First-principles data

Within r2SCAN+rVV10, an Al$_{\mathrm{Sn}}$ center in ordered Sn$_{0.125}$Ge$_{0.625}$Si$_{0.25}$ (space group I$\bar{4}$) (1 of 5 replaced) is found to have an energy of substitution of 0.13 eV.

Within DFT-r2SCAN, Mg$_{3}$AuIn intermetallic (space group C2/m) is found to have an unscreened free-carrier plasma energy ħω_p of 6.08 eV, a smallest principal Drude plasma energy ħω_p of 5.05 eV, a lowest plasmon frequency of 10.85 eV, a plasmonic figure of merit −ε′/ε″ at 633 nm of 0.33, a solar-weighted absorptance of an optically thick sample of 26 % and a T$_{lum}$ (film thickness 10 nm) of 15 %.

La$_{4}$PtN$_{2}$Te$_{2}$ (space group C2/m) was studied in r2SCAN+rVV10 shifted to the HSE06 gap, where its calculated E$_{onset}$ − E$_{g}$ equals 0.04 eV, its energy at which direct absorption first reaches 10 per micrometre equals 1.98 eV, its α$_{dir}$(589 nm) equals 15 per μm and its limiting efficiency of a 0.5-micrometre-thick solar cell based on the direct absorption spectrum equals 31.6 %.

Within DFT (LDA), Pb2SeS (space group P4/mmm) (-0.75% biaxial strain in the (001) plane) is found to have a volume per atom of 25.8 Å³ per atom.

Within r2SCAN+rVV10 with HSE06 band edges, a H$_{\mathrm{i}}$ center in InAsS$_{4}$ (space group I$\bar{4}$) (in the growth environment that most promotes this defect) (remark: further charges may be stable) is found to have a formation energy with the Fermi level at midgap of 0.96 eV.

Within r2SCAN+rVV10, Cs2HgF (space group C2/m) is found to have a CIE 1976 lightness of 44, a CIELAB a* of 22, a b* value of 10 and a chroma C* of 24.

Within r2SCAN+U, the zinc nickel oxide ZnNi$_{2}$O$_{4}$ (space group I4$_{1}$/a) is found to have a √⟨u²⟩ per Cartesian component for Zn at 298 K of 0.072 Å, a √⟨u²⟩ per Cartesian component for Ni at 298 K of 0.058 Å and a √⟨u²⟩ per Cartesian component for O at 298 K of 0.071 Å.

Within DFT-r2SCAN, CaMg$_{2}$Co intermetallic (space group Cmcm) is found to have a ρ$_{calc}$ of 2.857 g/cm^3, an avg. NN distance r$_{NN}$ of 2.750 Å, a cell parameter a of 4.124 Å, a lattice parameter b of 10.45 Å, a cell parameter along the c axis of 7.968 Å and a ⟨d$_{NN}$⟩ (Co site, 9-fold coordination) of 2.791 Å.